DFT results

Fr2LiAmI6 (Fm-3m) by r2SCAN+rVV10 → mean Bader basin volume (Fr) 47.0 Å³, mean Bader basin volume (Li) 4.1 Å³, mean Bader basin volume (Am) 21.8 Å³, mean Bader basin volume (I) 51.9 Å³
ZrTi2S (#62) by r2SCAN → nearest neighbours (Ti–S) 2.49 Å, nearest neighbours (Zr–S) 2.65 Å
TiAuIn (#216) by r2SCAN → elastic constant (C11) 164 GPa, elastic constant (C12) 95.2 GPa, elastic constant (C44) 58.2 GPa
Zr2Ni2AlSb (#122) by r2SCAN → electronic permittivity 20.2, ionic permittivity 5.79, refractive index 4.49, birefringence 0.005, reflectance below the gap 0.404, electronic polarisability 22.6 Å³ per formula unit
Ag2GaSnTe4 (Fmm2) by r2SCAN+rVV10 → permittivity at 633 nm (ε1) 7.4, permittivity at 633 nm (ε2) 3.7
CaZnO2 (#62) by r2SCAN → energy above hull 34 meV/atom, cohesive energy 4.70 eV/atom, density 4.80 g/cm³
TaWSi2C4 (#156) by SG4 → volume 11.7 Å³/atom
RuRh4Al5 (P4/mmm), (101) surface, 8.7 Å film by r2SCAN+SOC → density of states within about 0.2 eV of the Fermi level 0.446 states/eV per atom